Q: What does PBEsol give for Ag₅SbO₄S (P4/nmm)?
A: The unit cell volume is 359.7 Å³, the number of atoms in the cell is 22 and the volume per atom is 16.35 Å³.

Q: What does r2SCAN give for δ-tantalum nitride (Fm3̄m)?
A: The conventional cell volume (Z = 4) is 84.96 Å³.

Task: estimate the PET-MAD-S 1.6 (machine-learned potential) result for InGaP₂ (P3m1).
Answer: unit cell volume (4 atoms) 91.82 Å³

Q: What does r2SCAN+D3(BJ)-ATM give for TaMo₅ (Cmmm)?
A: The volume of the conventional unit cell (12 atoms) is 190.2 Å³ and the volume per atom is 15.85 Å³.